Y$_{2}$GaAlC (P4/mmm) / r²SCAN / resistivity times mean free path along worst axis 31.4 ×10⁻¹⁶ Ω m²